DFT results

Crystal & Symmetry & Theory & Remark & ΔH$_{mix}$ relative to BaLaPSe (R3m) and BaLaAsSe (R3m) [meV/atom] \\
\hline
Ba$_{3}$La$_{3}$As$_{2}$PSe$_{3}$ & Cm & MS2 & doubtful: it includes the strain energy of another functional's geometry & 0.636 \\